Computed values

With PET-MAD-S 1.6 (machine-learned potential), we obtain for TlCdRhBr6 in P312 an E_form of -0.93 eV/atom.
With r2SCAN, we obtain for BeMgSi₂As₄ in I4̄, #82 an rms atomic displacement of magnesium per Cartesian direction at 0 K of 0.057 Å, an rms atomic displacement of beryllium per Cartesian direction at 0 K of 0.071 Å, an rms atomic displacement of silicon per Cartesian direction at 0 K of 0.048 Å and an rms atomic displacement of arsenic per Cartesian direction at 0 K of 0.041 Å.
With r²SCAN + spin-orbit coupling, we obtain for Fe₁₅V₂Y₂ in R3̄m, #166 a V orbital moment for magnetization along the c axis of -0.029 μ_B and an orbital moment μL of V for spins parallel to the a axis of -0.029 μ_B.
With r2SCAN, we obtain for ReKRbF₆ in P3̄1c, #163 a computed Eg (direct) of 3.65 eV and a computed band-gap energy (incl. SOC) of 2.29 eV.
Calculations on the (001) surface of MgFeCrO4 in Imma (ending in half a plane of Mg over 2 O, from the bulk band edges) with r²SCAN+U yield a CBM depth below vacuum of 3.37 eV.
Calculations on a vacancy on the N sublattice (VN) in Ge₂ON₂ in Cmc2₁, #36 with r²SCAN with HSE06 band edges (remark: further charges may be stable) yield a number of unpaired electrons per defect of charge +3 of 0.00, a number of unpaired electrons per defect of charge +1 of 0.00, a number of unpaired electrons per defect of charge 0 of 1 and a number of unpaired electrons per defect of charge -1 of 0.00.
Calculations on ScIn3 on CdZnTe2(001) with r2SCAN yield an areal energy density of the interface of 0.04 J m⁻².
Calculations on BaPd in P63/mmc with r2SCAN yield a first-neighbor distance r(Pd–Pd) of 2.76 Å and a nearest-neighbour Ba–Pd distance of 3.25 Å.
Calculations on In₄Ag₄Sr in I4/m, #87 with r2SCAN yield a real part of the relative permittivity at 633 nm of -15 and an imaginary part of the relative permittivity at 633 nm of 28.
Calculations on SnSrGe in P3m1, #156 with HSE06 yield a computed bandgap of 0.00 eV.
With r2SCAN, we obtain for recoil-free γ-ray resonance absorption by iridium-193 in Ir₅Ca₂B₄ in Fmmm, #69 a ⟨δ⟩ relative to Ir metal of 0.28 mm/s.
Calculations on ZnEuGe in P6₃/mmc, #194 with r2SCAN yield an average atomic basin volume of europium from Bader analysis of 20.9 Å³, an average atomic basin volume of zinc from Bader analysis of 19.1 Å³ and an average atomic basin volume of germanium from Bader analysis of 28.2 Å³.
With r2SCAN, we obtain for TiTaInC in P-6m2 a real part of the relative permittivity at 633 nm of 5.2 and an imaginary part of the relative permittivity at 633 nm of 16.
Calculations on ZnMnCr4Te8 in F-43m with HSE06 yield a computed Eg (direct) of 1.05 eV.
Calculations on Mg2GeSe4 in Fd-3m (+1.5% biaxial strain in the (001) plane) with HSE06 yield a computed bandgap of 0.20 eV. Experiment gives unstrained Mg2GeSe4 (orthorhombic, Pnma) a band gap of 2.02 eV (single crystal).
Calculations on BaCu₄S₃(010) deposited on GaSb(110) with r²SCAN+rVV10 yield an interfacial work of separation of 0.40 J m⁻², a closest atomic contact across the interface of 3.58 Å and an interfacial dipole shift of -1.31 eV.
Calculations on CuK₂Cs₄Si₂O₈ in P4₂/mnm, #136 with r2SCAN yield an elastic constant C11 of 55.8 GPa, an elastic constant C12 of 40.0 GPa, an elastic constant C13 of 25.3 GPa, an elastic constant C33 of 77.8 GPa, an elastic constant C44 of 13.3 GPa and an elastic constant C66 of 33.8 GPa.
With r²SCAN+rVV10, we obtain for amorphous (In₂O₃)₀.₃₇(SnO₂)₀.₆₃ (remark: a learned potential made the glass; this method failed its lab check; its conductivities tend to be low) an Allen-Feldman thermal conductivity at 100 K of 0.444 W m-1 K-1, an Allen-Feldman thermal conductivity at 150 K of 0.586 W m-1 K-1, an Allen-Feldman thermal conductivity at 200 K of 0.685 W m-1 K-1, an Allen-Feldman thermal conductivity at 250 K of 0.754 W m-1 K-1, an Allen-Feldman thermal conductivity at 400 K of 0.860 W m-1 K-1 and an Allen-Feldman thermal conductivity at 500 K of 0.892 W m-1 K-1.
With r2SCAN, we obtain for amorphous (SiO₂)₀.₉₁₉(Y₂O₃)₀.₀₈₁ (remark: a learned potential made the glass) a formation energy of -3.030 eV/atom.
Calculations on Pd₂Mg₃Ba in Cmcm, #63 with r2SCAN yield a plasma energy ħω_p of 3.09 eV, a root-mean-square Fermi velocity of 3.82 ×10⁵ m/s, a ρλ of 21.9 ×10⁻¹⁶ Ω m², a lowest free-carrier plasma energy of 2.86 eV, an ωp,max of 3.26 eV and a resistivity scaling figure of merit ρλ for the best axis of 18.7 ×10⁻¹⁶ Ω m².
Calculations on MnFeO2 in P4/mmm with rVV10 (remark: without LO-TO splitting) yield an ω_max(Γ) of 544 1/cm.
Calculations on Sn₃PtS₈ in R3̄m, #166 (calculated at 600 K) with r²SCAN+rVV10 yield a cubic force at classical thermal amplitudes (% of harmonic) of 21, a percentage contribution of four-phonon processes to the scattering of heat-carrying phonons of 9 and a percentage contribution of tunneling to thermal conductivity of 4.
Calculations on MgRhSb in F-43m with the RPA on a reaction (on r²SCAN's orbitals) yield a ΔE_RPA for release of Mg(s) of 0.20 eV per Mg atom.
With HSEsol, we obtain for Ti₇VO₄₀S₈ in P1, #1 (remark: the magnetic order is undecided) a magnetic moment of 0.02 μB/atom.
With r2SCAN, we obtain for Ca₃GeBr₂ in Immm, #71 an electronic band gap at the r2SCAN level without SOC of 0.32 eV.
With r2SCAN, we obtain for AgPd₅Sb in P4/mmm, #123 an average imaginary part of the interband relative permittivity (800–2500 nm) of 29.
With DD-RSH-CAM, we obtain for NaHgSbS4 in I-4 (on the lattice of NaHgPS4) a computed min. direct gap of 3.393 eV.
Calculations on neutral Sn on the Ge site (SnGe) (next to 2 Si and 2 Sn) in ordered Sn₀.₄Ge₀.₂Si₀.₄ in P1, #1 (30-atom simulation cell) with HSE06 yield a computed largest spacing between adjacent energy levels near the Fermi level of 0.847 eV and a computed highest occupied to lowest unoccupied eigenvalue gap of 0.847 eV.
With r2SCAN, we obtain for Mn₉YSi₂ in I4₁/amd, #141 an E_form of -0.24 eV/atom.
With r²SCAN + spin-orbit coupling, we obtain for n-type carriers in triclinic CaGe₂O₅ a thermoelectric power at 600 K and a carrier density of 1e+18 cm⁻³ of -452 μV K⁻¹, a thermoelectric power at 600 K and a carrier density of 1e+19 cm⁻³ of -259 μV K⁻¹ and a thermoelectric power at 600 K and a carrier density of 1e+20 cm⁻³ of -97 μV K⁻¹.
With PET-OMat-S (machine-learned potential), we obtain for VLiNaF₆ in P312, #149 a wavenumber of the lowest-lying optical phonon at the Brillouin zone centre (negative if imaginary) of 81.14 1/cm.
Calculations on Al₄AgK₃O₈ in P2₁, #4 with HSE06 yield a computed bandgap of 3.89 eV.